{"formula": "Sn₂CaSe₃", "sg": "Immm, orthorhombic", "case": "strained +1.5% in shear between [001] and [010]", "xc": "PBEsol", "computed smallest direct gap [eV]": 0.547}
{"formula": "film of chalcopyrite MgGeP₂(110) on tetragonal AgAlS₂(110), lattice match 3", "xc": "HSE06", "remark": "this method missed its lab check", "valence offset (film less substrate) [eV]": 0.98, "conduction offset (film less substrate) [eV]": -0.13}
{"formula": "GaRuSr₂", "sg": "R3m, rhombohedral", "case": "(0001) in-plane biaxial strain of +1.5%", "xc": "rev-vdW-DF2", "lowest optical phonon at the zone centre (negative if imaginary) [cm⁻¹]": 74.49}
{"formula": "Ta3Ir5", "sg": "Pbam", "xc": "BEEF-vdW", "remark": "doubtful: it includes the strain energy of another functional's geometry", "energy of formation [eV/atom]": -0.59}